{"compound": "rhombohedral Al1 In6 P7", "space_group": "R3m, No. 160", "method": "GFN1-xTB (tight binding)", "unit cell volume (hexagonal axes) [Å³]": 1083, "number of atoms in the cell": 42}